Simulation summary

With PBE, we obtain for La₂BeN₂ [I4/mmm, #139] a unit cell volume (10 atoms) of 165.3 Å³.
With LDA, we obtain for CTe2 [Pa-3] a unit-cell volume of 368.7 Å³, a number of atoms in the cell of 12 and a volume per atom of 30.72 Å³.
With r2SCAN, we obtain for HgZn₃SeTe₃ [Amm2, #38] a unit cell volume of 459.7 Å³, a number of formula units Z of 2 and a volume per atom of 28.73 Å³.
With r2SCAN, we obtain for Mn₂BiTe [P-6m2, #187] a conventional cell volume (4 atoms) of 98.20 Å³ and a volume per atom of 24.55 Å³.
With r2SCAN+rVV10, we obtain for C₆H₅BrN₂O₂ [Pna2₁, #33] a cell volume V of 692.5 Å³, a number of atoms in the cell of 64 and a volume per atom of 10.82 Å³.
With r2SCAN, we obtain for In₂Al₂N₃As [Cmm2, #35] a unit-cell volume (16 atoms) of 246.5 Å³.
With r2SCAN, we obtain for ScTiTaO₆ [Cmmm, #65] a unit cell volume of 408.6 Å³ and a number of atoms in the cell of 36.
Calculations on MgCdSb4 [C2221] with r2SCAN+rVV10 yield a conventional cell volume of 723.4 Å³ and a number of formula units Z of 4.
Calculations on NbNiGa [P63/mmc] with r2SCAN yield a unit cell volume of 85.02 Å³ and a number of formula units Z of 2.
With SevenNet-l3i5 (machine-learned potential), we obtain for BeMn₃Te₄ [P-4m2, #115] a conventional cell volume (Z = 1) of 237.9 Å³.
With r2SCAN, we obtain for La₂NiIr [Amm2, #38] a unit cell volume of 187.2 Å³ and a number of atoms in the cell of 8.
With rVV10, we obtain for C50H60N4S2 [P-1] (remark: doubtful: the cell isn't fully relaxed) a volume of the unit cell of 1039 Å³ and a number of formula units Z of 1.
With r2SCAN, we obtain for LaAuSi [P-6m2, #187] a cell volume V (3 atoms) of 70.35 Å³.
Calculations on Ra₂P₂PoS₅ [P-1, #2] with r2SCAN+D4 yield a conventional cell volume (Z = 2) of 582.8 Å³ and a volume per atom of 29.14 Å³.
With r2SCAN, we obtain for NaAl₃Ti₂O₉ [R-3, #148] a unit-cell volume (hexagonal axes, Z = 6) of 898.2 Å³.
With r2SCAN, we obtain for ZnMnP [P4/nmm, #129] a cell volume of 80.94 Å³, a number of formula units Z of 2 and a volume per atom of 13.49 Å³.
With PBE, we obtain for Na₄Ag₄Se₂TeS [I4mm, #107] a conventional cell volume of 546.3 Å³ and a number of formula units Z of 2.
With r2SCAN+D3(BJ)-ATM, we obtain for LaScMo₁₀ [I4/mmm, #139] a cell volume V of 404.3 Å³, a number of formula units Z of 2 and a volume per atom of 16.84 Å³.
With B3LYP, we obtain for LaRh [Cmcm, #63] a unit-cell volume (Z = 4) of 199.4 Å³.
Calculations on fluorite-type PtAl2 [Fm-3m] with PBEsol yield a volume of the conventional unit cell of 205.0 Å³ and a number of formula units Z of 4.
With r2SCAN, we obtain for lanthanum diarsenide [C2/m, #12] a volume of the unit cell of 302.2 Å³, a number of atoms in the cell of 12 and a volume per atom of 25.18 Å³.
Calculations on Co2FeSi [Fm-3m] with r2SCAN yield a unit cell volume (16 atoms) of 175.5 Å³ and a volume per atom of 10.97 Å³.
Calculations on Rh2VSn [I4/mmm] with HSE06 yield a volume of the unit cell (8 atoms) of 121.8 Å³.
With PET-OMAD-S+D3(BJ) (machine-learned potential), we obtain for Ga4NPAs2 [Ama2] a volume of the conventional unit cell (Z = 4) of 578.7 Å³.